HSE06 run on tetragonal Ca2 Mo1 O5 (I4mm) finished: calculated density = 2.804 g cm⁻³, nearest-neighbor distance averaged over all atoms = 1.934 Å, lattice parameter a = 5.866 Å, unit cell dimension c = 8.813 Å, average nearest-neighbor distance at the 4-coordinate Ca site = 2.258 Å
r2SCAN run on cubic Cu1 Ge1 In1 (F-43m) finished: calculated density = 6.992 g cm⁻³, nearest-neighbor distance averaged over all atoms = 2.685 Å, lattice parameter a = 6.201 Å, average nearest-neighbor distance at the 4-coordinate Cu site = 2.685 Å
r2SCAN run on D03 triiron silicide finished: calculated density = 7.31 g cm⁻³, decomposition energy (negative if stable) = 15 meV atom⁻¹, cohesion energy = 4.87 eV/atom, electronic density of states at the Fermi level N(EF) = 0.69 per eV per atom [experimental value: density 7.25 g/cm³ (D0_3, from lattice parameters)]
r2SCAN+rVV10 run on amorphous Hf58La21Ti21 oxide (remark: a learned potential made the glass) finished: mass density (ρ) = 7.62 g cm⁻³
r2SCAN run on cubic Ga1 S3 Tb4 (Pm-3m) finished: calculated density = 7.45 g cm⁻³, decomposition energy (negative if stable) = -7 meV atom⁻¹, electronic density of states at the Fermi level N(EF) = 0.23 per eV per atom
r2SCAN run on rhombohedral Ga2 Hg2 O5 (R3m) finished: calculated density = 8.934 g cm⁻³, nearest-neighbor distance averaged over all atoms = 2.045 Å, lattice parameter a = 3.244 Å, unit cell dimension c = 37.96 Å, average nearest-neighbor distance at the 4-coordinate Hg site = 2.227 Å
r2SCAN run on hexagonal As2 K1 Sc4 Te3 (P63/mmc) finished: calculated density = 4.85 g cm⁻³, decomposition energy (negative if stable) = 42 meV atom⁻¹, cohesion energy = 4.45 eV/atom, electronic density of states at the Fermi level N(EF) = 0.34 per eV per atom
r2SCAN run on AgGa6Al5 (C2/m) finished: calculated density = 5.27 g cm⁻³
r2SCAN+rVV10 run on glassy (Si0.87Zr0.13)O2 (remark: a learned potential made the glass; the cells have voids) finished: mass density (ρ) = 2.52 g cm⁻³
r2SCAN run on orthorhombic C2 Hf3 (Fddd) finished: calculated density = 12.46 g cm⁻³, decomposition energy (negative if stable) = -13 meV atom⁻¹, cohesion energy = 7.84 eV/atom, electronic density of states at the Fermi level N(EF) = 0.27 per eV per atom
r2SCAN run on rhombohedral F15 Na1 Ta2 Zn2 (R-3c) finished: calculated density = 4.62 g cm⁻³, decomposition energy (negative if stable) = 50 meV atom⁻¹, cohesion energy = 4.82 eV/atom
r2SCAN run on a-Co-P-B (20 at.% P and 9 at.% B, balance Co) (remark: a learned potential made the glass) finished: mass density (ρ) = 7.823 g cm⁻³, average coordination number Z = 11.46, average distance between bonded atoms = 2.422 Å, formation energy = -0.135 eV/atom